Simulation summary

[DFT (LDA)] ordered Sn0.25Si0.25Ge0.5 in P3m1, Nb substitutional on Sn, 1-in-9 doping, with +2% equibiaxial strain parallel to (0001): cell length a = 4.146 angstrom, c = 6.707 angstrom, mean distance between the dopant and its 4 nearest neighbours = 2.497 angstrom, change in cell volume per atom = 0.124 %